Formula; Symmetry; System; Theory; Calculated energy gap [eV]
V4W3Cr; P4/mmm, tetragonal; (110)-oriented surface, 4.3 Å film; DFT-HSE06; 0.0